Calculated properties

| Formula | Symmetry | System | Functional | Lattice thermal conductivity along the a axis within a single 100 nm grain [W m⁻¹ K⁻¹] | Lattice thermal conductivity along the b axis within a single 100 nm grain [W m⁻¹ K⁻¹] | Lattice thermal conductivity along the c axis within a single 100 nm grain [W m⁻¹ K⁻¹] |
|---|---|---|---|---|---|---|
| Mg2HgCdS4 | I-42m | at 300 K | DFT-r2SCAN | 3.3 | 3.3 | 1.0 |
| CaIn2SnO6 | R3 | at 600 K | DFT-r2SCAN | 3.4 | 3.4 | 3.1 |